Computed values

Compound & Theory & Remark & Result \\
\hline
indium oxide (01−12) (corundum structure)/nickel(001) interface & r²SCAN+rVV10 with HSE06 band edges & - & Schottky barrier to the conduction band -0.109 eV \\
Fm-3m Au(100) on Pbam PbZrO3(001) & r²SCAN+rVV10 with HSE06 band edges & this method failed a lab check: a barrier's change between two metals on one substrate & Schottky barrier to the conduction band 1.53 eV; Schottky barrier to the valence band 2.00 eV \\